DFT results

## perovskite GdGaO3
r2SCAN meta-GGA results
density: 8.14 g/cm³
energy above competing phases: 24 meV/atom
cohesive energy: 6.02 eV/atom

## amorphous Se0.43Ge0.37In0.2
r²SCAN+rVV10 results
remark: a learned potential made the glass
density: 5.30 g/cm³

## Zr6GeP2 (P-62m)
r2SCAN meta-GGA results
density: 6.535 g/cm³
mean distance to the nearest neighbour: 2.762 Å
lattice constant a: 7.216 Å
lattice constant c: 3.842 Å
mean distance from the Ge site to its 9 nearest neighbours: 2.777 Å

## rhombohedral GdBiTe3 (R3m, #160)
r²SCAN+rVV10 results
density: 7.13 g/cm³
energy above competing phases: 30 meV/atom
cohesive energy: 3.80 eV/atom

## rhombohedral Na2Ca3Br6Cl2 (R-3m, #166)
r²SCAN+rVV10 results
density: 2.90 g/cm³
energy above competing phases: 27 meV/atom
cohesive energy: 3.80 eV/atom

## trigonal Ba3Zn2In2Sn4 (P-3m1, #164)
r2SCAN meta-GGA results
density: 5.79 g/cm³

## orthorhombic Al2BN2P (Imm2, #44)
r2SCAN meta-GGA results
density: 3.076 g/cm³
mean distance to the nearest neighbour: 1.780 Å
lattice constant a: 3.147 Å
lattice constant b: 9.187 Å
lattice constant c: 4.621 Å
mean distance from the Al site to its 3 nearest neighbours: 1.924 Å

## orthorhombic SrIr2BeB (Fdd2, #43)
GGA-PBEsol results
density: 10.30 g/cm³
energy above competing phases: 56 meV/atom
states at Fermi level: 0.30 per eV per atom

## Ba2Mn2O5 (Imma)
r²SCAN+U results
density: 5.79 g/cm³

## tetragonal Sr2MnNbO6 (I4/m, #87)
r2SCAN meta-GGA results
density: 5.568 g/cm³
mean distance to the nearest neighbour: 2.082 Å
lattice constant a: 5.461 Å
lattice constant c: 8.383 Å
shortest distance from Nb to another atom: 1.971 Å

## tetragonal RbLaIr4Si4 (P4/mmm, #123)
r2SCAN meta-GGA results
density: 9.14 g/cm³
cohesive energy: 5.99 eV/atom
states at Fermi level: 0.385 per eV per atom

## trigonal Ti9SnSi2C6 (P-3m1, #164)
r2SCAN meta-GGA results
density: 5.02 g/cm³
cohesive energy: 6.48 eV/atom
states at Fermi level: 0.373 per eV per atom

## trigonal SrMg2Bi2 (P-3m1, #164)
r2SCAN meta-GGA results
density: 5.75 g/cm³
energy above competing phases: -107 meV/atom
cohesive energy: 2.71 eV/atom

## amorphous La57Ti43 oxide
r²SCAN+rVV10 results
remark: a learned potential made the glass
density: 5.450 g/cm³
Young's modulus: 95.4 GPa
mean coordination of the cations: 6.50
mean bond length: 2.302 Å
formation energy: -3.63 eV/atom

## amorphous Zr0.51Si0.29N0.2
r2SCAN meta-GGA results
remark: a learned potential made the glass
density: 5.66 g/cm³

## tetragonal VTaO4 (I41md, #109)
r2SCAN meta-GGA results
density: 7.419 g/cm³
mean distance to the nearest neighbour: 1.963 Å
lattice constant a: 6.613 Å
lattice constant c: 6.057 Å
mean distance from V to its 6 nearest neighbours: 2.016 Å